Calculated properties

At the MACE-MPA-0 (machine-learned potential) level, Fe2Co2Pd4AsP3 (Fmm2, #42) shows a unit cell volume of 623.4 Å³ and a number of formula units Z of 4. At the r²SCAN level, Th(SO4)(SeO4) (I-4m2, #119) shows a volume of the unit cell of 321.6 Å³ and a number of formula units Z of 2. At the optB86b-vdW level, Li2GeO3 (Cmc21) shows a volume of the unit cell (Z = 4) of 257.5 Å³ and a volume per atom of 10.73 Å³. According to GGA-PBEsol, Co5NiAl2 (I4/mmm, #139) has a volume of the conventional unit cell (Z = 2) of 175.6 Å³. At the PET-OMat-S (machine-learned potential) level, Mn2As (dimanganese arsenide) (P4/nmm, #129) shows a unit cell volume (6 atoms) of 83.19 Å³. At the r²SCAN+D3(BJ) level, WReSSe3 (Pmn21, #31) shows a cell volume V of 233.8 Å³ and a number of formula units Z of 2. At the GGA-PBE level, InSb (indium monoantimonide) shows a unit cell volume (Z = 4) of 289.9 Å³. At the GGA-PBEsol level, MgLa2HfO6 (R3, #146) shows a unit cell volume (hexagonal axes) of 385.1 Å³ and a number of atoms in the cell of 30. According to DFT-LDA, WMo3Te8 (Pm, #6) has a volume of the unit cell of 294.6 Å³ and a number of formula units Z of 1. According to PET-OMAD-S (machine-learned potential), K4ZnSbAs (R3m, #160) has a unit cell volume (hexagonal axes, Z = 3) of 807.7 Å³. At the r²SCAN level, FeAlGe (I4mm, #107) shows a conventional cell volume (6 atoms) of 78.60 Å³. According to GGA-PBEsol, TiIn2 (I4/mmm, #139) has a unit-cell volume of 123.6 Å³ and a number of formula units Z of 2. At the PET-OMat-S (machine-learned potential) level, HfTi3Si4 (Pmmm, #47) shows a unit-cell volume (8 atoms) of 123.3 Å³. At the HSE level, HfGeO4 (hafnium germanate) (P-421m, #113) shows a volume of the unit cell (12 atoms) of 130.7 Å³ and a volume per atom of 10.89 Å³. According to GGA-PBEsol, FrBaF3 (R3c, #161) has a volume of the conventional unit cell (hexagonal axes) of 741.8 Å³ and a number of formula units Z of 6. According to r²SCAN+rVV10, WNi3Mg2 (P4/mmm) has a conventional cell volume (Z = 1) of 79.56 Å³. According to rVV10, Ti2Br5I (Amm2, #38) has a volume of the conventional unit cell (16 atoms) of 472.5 Å³. According to GGA-PBE, rock-salt LaS (Fm-3m) has a unit cell volume of 203.1 Å³ and a number of formula units Z of 4. At the MACE-MPA-0 (machine-learned potential) level, YScInN3 (P3m1) shows a unit cell volume of 78.64 Å³ and a number of atoms in the cell of 6. At the r²SCAN+rVV10 level, Ti3Sn2O10 (Cmm2) shows a unit cell volume (Z = 4) of 660.6 Å³. According to GGA-PBEsol, RuCo2TiSi8 (Pmmm, #47) has a unit cell volume (Z = 1) of 163.7 Å³. According to r²SCAN, Y3Hf4N8 (R-3m, #166) has a conventional cell volume (hexagonal axes) of 581.9 Å³ and a number of formula units Z of 3. According to MACE-MPA-0 (machine-learned potential), PdPtNi2 (P4mm) has a unit cell volume (Z = 1) of 53.49 Å³. At the rev-vdW-DF2 level, Sb2O3 (antimony sesquioxide) (P21/m, #11) shows a cell volume (20 atoms) of 349.7 Å³. At the SCAN level, Hf3N (P6322, #182) shows a cell volume V of 135.5 Å³, a number of formula units Z of 2 and a volume per atom of 16.94 Å³. According to r²SCAN, HfZr (Pmmm, #47) has a volume of the unit cell (6 atoms) of 135.6 Å³. According to r²SCAN, Hf3ZrGaSi (C2, #5) has a cell volume V of 231.4 Å³ and a number of atoms in the cell of 12. According to r²SCAN, Mg2TaIr2 (I4/mmm, #139) has a cell volume V (Z = 2) of 168.2 Å³ and a volume per atom of 16.82 Å³. According to r²SCAN, CoGaAl (I4/mmm) has a cell volume V of 177.2 Å³ and a number of formula units Z of 4. According to r²SCAN+rVV10, AlSi4P (P3m1) has a volume of the conventional unit cell of 121.9 Å³ and a number of atoms in the cell of 6. At the r²SCAN level, SrCaIr2Fe2Si4 (C222, #21) shows a volume of the conventional unit cell of 332.5 Å³ and a number of atoms in the cell of 20. According to r²SCAN, CdSiCl6 (R-3) has a unit-cell volume (hexagonal axes, 24 atoms) of 533.5 Å³.